Simulation summary

| Crystal | Space group | System | Functional | Isotropically averaged electron mobility μe at 300 K [cm²/(V s)] | Longitudinal electron mobility (parallel to stress, 300 K) [cm²/(V s)] | Average μe perpendicular to the stress direction at T = 300 K [cm²/(V s)] | Isotropically averaged hole mobility (T = 300 K) [cm²/(V s)] | Hole mobility along the stress direction at 300 K [cm²/(V s)] | Mean transverse hole mobility μh (⊥ loading axis, T = 300 K) [cm²/(V s)] |
|---|---|---|---|---|---|---|---|---|---|
| 2H-MoTe2 | P63/mmc | +2.25% uniaxial strain along [1-100] | PBEsol on HSE06 bands with spin–orbit coupling | 171.8 | 130.2 | 192.7 | 84.72 | 121.0 | 66.60 |